First-principles data

| Compound | Symmetry | Method | Result |
|---|---|---|---|
| Y₂Pt₅Cu₂Ga | P4/mbm | DFT (r2SCAN) | interband contribution to ε2 at 0.5 eV 61; interband contribution to ε2 at 0.75 eV 74; interband contribution to ε2 at 1 eV 55; interband contribution to ε2 at 1.25 eV 40; interband contribution to ε2 at 1.5 eV 30; interband contribution to ε2 at 2 eV 24 |
| Mg₈In₂Bi | C2/m | DFT (r2SCAN) | interband contribution to ε2 at 3 eV 7.2; interband contribution to ε2 at 5 eV 1.6 |
| NbGe | Cmcm | DFT (r2SCAN) | interband contribution to ε2 at 0.5 eV 57; interband contribution to ε2 at 0.75 eV 35; interband contribution to ε2 at 1 eV 29; interband contribution to ε2 at 1.25 eV 27; interband contribution to ε2 at 1.5 eV 24; interband contribution to ε2 at 2 eV 23 |
| Pd2PtAgAu4 | P4/mmm | DFT (r2SCAN) | interband contribution to ε2 at 3 eV 12; interband contribution to ε2 at 5 eV 5.1 |
| Ti₂MnGe₂ | P4/mbm | DFT (r2SCAN) | interband contribution to ε2 at 3 eV 13; interband contribution to ε2 at 5 eV 12 |
| AuGa₂Se₄ | P4̄2m | r²SCAN+rVV10 | interband contribution to ε2 at 3 eV 3.4; interband contribution to ε2 at 5 eV 8.2 |
| Ca₃Zn₈Ga₃ | Immm | DFT (r2SCAN) | interband contribution to ε2 at 0.5 eV 79; interband contribution to ε2 at 0.75 eV 84; interband contribution to ε2 at 1 eV 60; interband contribution to ε2 at 1.25 eV 37; interband contribution to ε2 at 1.5 eV 34; interband contribution to ε2 at 2 eV 24 |
| Mg₈RuZn₂ | C2/m | DFT (r2SCAN) | interband contribution to ε2 at 0.5 eV 116; interband contribution to ε2 at 0.75 eV 64; interband contribution to ε2 at 1 eV 41; interband contribution to ε2 at 1.25 eV 32; interband contribution to ε2 at 1.5 eV 30; interband contribution to ε2 at 2 eV 24 |
| Ba₂RhPt₃As₄ | P4̄m2 | DFT (r2SCAN) | interband contribution to ε2 at 3 eV 8.2; interband contribution to ε2 at 5 eV 7.7 |
| Ti₃CSe₃ | P2₁/m | DFT (r2SCAN) | interband contribution to ε2 at 3 eV 9.9; interband contribution to ε2 at 5 eV 9.9 |
| HfMn | Pm3̄m | DFT (r2SCAN) | interband contribution to ε2 at 3 eV 12; interband contribution to ε2 at 5 eV 11 |
| Hf2ZnSb3 | P-4m2 | DFT (r2SCAN) | interband contribution to ε2 at 0.5 eV 38; interband contribution to ε2 at 0.75 eV 36; interband contribution to ε2 at 1 eV 26; interband contribution to ε2 at 1.25 eV 21; interband contribution to ε2 at 1.5 eV 13; interband contribution to ε2 at 2 eV 16 |
| Ba2Ag3Ga4Al | P-4m2 | DFT (r2SCAN) | interband contribution to ε2 at 3 eV 9.3; interband contribution to ε2 at 5 eV 5.1 |
| Zr2AsP | R3m | DFT (r2SCAN) | interband contribution to ε2 at 0.5 eV 26; interband contribution to ε2 at 0.75 eV 53; interband contribution to ε2 at 1 eV 39; interband contribution to ε2 at 1.25 eV 29; interband contribution to ε2 at 1.5 eV 22; interband contribution to ε2 at 2 eV 22 |
| ordered Zr₀.₅Ti₀.₅Ni | Amm2 | DFT (r2SCAN) | interband contribution to ε2 at 0.5 eV 70; interband contribution to ε2 at 0.75 eV 57; interband contribution to ε2 at 1 eV 50; interband contribution to ε2 at 1.25 eV 33; interband contribution to ε2 at 1.5 eV 25; interband contribution to ε2 at 2 eV 21 |
| Zr3Rh2IrGa3 | P-62m | DFT (r2SCAN) | interband contribution to ε2 at 3 eV 18; interband contribution to ε2 at 5 eV 12 |
| Lu₃Ni₂Ge₃ | Cmcm | DFT (r2SCAN) | interband contribution to ε2 at 3 eV 12; interband contribution to ε2 at 5 eV 9.2 |
| Sr₃TcN₃ | R3̄ | DFT (r2SCAN) | interband contribution to ε2 at 0.5 eV 26; interband contribution to ε2 at 0.75 eV 8.6; interband contribution to ε2 at 1 eV 5.5; interband contribution to ε2 at 1.25 eV 14; interband contribution to ε2 at 1.5 eV 5.6; interband contribution to ε2 at 2 eV 4.6 |
| La₃Te₂S₂ | C2/m | r²SCAN+rVV10 | interband contribution to ε2 at 3 eV 3.9; interband contribution to ε2 at 5 eV 7.4 |
| TaIrAl | I4mm | DFT (r2SCAN) | interband contribution to ε2 at 0.5 eV 24; interband contribution to ε2 at 0.75 eV 27; interband contribution to ε2 at 1 eV 19; interband contribution to ε2 at 1.25 eV 9.7; interband contribution to ε2 at 1.5 eV 17; interband contribution to ε2 at 2 eV 21 |
| La3Ir8In | R3m | DFT (r2SCAN) | interband contribution to ε2 at 3 eV 14; interband contribution to ε2 at 5 eV 10 |
| RhPtZnGa | F4̄3m | DFT (r2SCAN) | interband contribution to ε2 at 0.5 eV 21; interband contribution to ε2 at 0.75 eV 23; interband contribution to ε2 at 1 eV 19; interband contribution to ε2 at 1.25 eV 17; interband contribution to ε2 at 1.5 eV 16; interband contribution to ε2 at 2 eV 14 |
| Ni₂TaGa | P6₃/mmc | DFT (r2SCAN) | interband contribution to ε2 at 3 eV 21; interband contribution to ε2 at 5 eV 12 |
| BaCo2AsP | I4mm | DFT (r2SCAN) | interband contribution to ε2 at 3 eV 5.9; interband contribution to ε2 at 5 eV 7.0 |